## KCoVO4·H2O (Pmn2_1, #31)
r²SCAN+U results
unit-cell volume (Z = 2): 233.8 Å³
volume per atom: 11.69 Å³

## MgZrCu2 (Fm-3m)
DFT-r2SCAN results
unit-cell volume (Z = 4): 255.7 Å³

## K2O (Pnma, #62)
BEEF-vdW results
unit-cell volume (Z = 4): 263.8 Å³

## Tm3InB (Pm-3m)
DFT-r2SCAN results
unit-cell volume (5 atoms): 120.6 Å³

## CaZn2N2 (P-3m1, #164)
DFT-PBE results
unit-cell volume: 62.96 Å³
number of atoms in the cell: 5

## Sr3Cu2O4I2 (I4/mmm, #139)
r²SCAN+U+rVV10 results
unit-cell volume (22 atoms): 423.1 Å³
volume per atom: 19.23 Å³

## beta-MgMoO4 (C2/m, #12)
DFT-PBEsol results
unit-cell volume (Z = 8): 644.6 Å³
volume per atom: 13.43 Å³

## SrMoCO2 (P4/mmm, #123)
SOGGA results
unit-cell volume: 63.33 Å³
number of formula units Z: 1

## AuCuAl4 (I422, #97)
EAM (force field) results
unit-cell volume (Z = 2): 207.1 Å³
volume per atom: 17.26 Å³

## FeSeS (Pmn21)
PET-OMAD-S (machine-learned potential) results
unit-cell volume: 86.48 Å³
number of formula units Z: 2

## FeMoCl4 (P-42c, #112)
r²SCAN+U+rVV10 results
unit-cell volume (Z = 2): 307.8 Å³
volume per atom: 25.65 Å³

## YZn5 (P6/mmm, #191)
DFT (LDA) results
unit-cell volume (Z = 1): 92.80 Å³